CoB in Pnma; SevenNet-0 (machine-learned potential); unit cell volume (8 atoms) 61.88 Å³; volume per atom 7.734 Å³
Ba2S3 in I4_1md; r²SCAN; unit cell volume (20 atoms) 582.2 Å³
double perovskite WCdBa2O6; r²SCAN; unit cell volume (Z = 4) 588.8 Å³
InAl3S4Se2 in Cm; SevenNet-0 (machine-learned potential); unit cell volume 547.5 Å³; number of atoms in the cell 20